Calculated properties

HSE06 hybrid DFT predicts that MgB2O4 (space group C2/c) has a calculated minimum direct band gap of 8.93 eV, a mass density of 3.33 g cm⁻³ and an energy relative to the most stable decomposition products of 39 meV/atom.

r²SCAN+rVV10 gives Zr7Ni8Sn4Sb4 (space group #119) a mass density of 7.72 g cm⁻³, an energy relative to the most stable decomposition products of 8 meV/atom and a cohesive energy of 5.36 eV/atom.

r2SCAN meta-GGA gives SrRhAlSi2 (space group I-4m2) an unscreened plasma energy of the conduction electrons of 3.86 eV, a minimum principal-axis bare plasma energy ħω_p,min of 2.82 eV, an energy of the lowest plasmon mode of 15.58 eV, a solar absorptivity of the opaque material of 49 %, a light transmittance τv of a 10 nm layer of 27 % and a hyperbolic bandwidth of 0.00 eV.

r2SCAN meta-GGA gives CaPd2InGa (space group P4/nmm) a reflectance at a wavelength of 450 nm of 55 %, a reflectance at a wavelength of 550 nm of 72 %, a reflectance at a wavelength of 633 nm of 74 % and a reflectance at a wavelength of 650 nm of 74 %.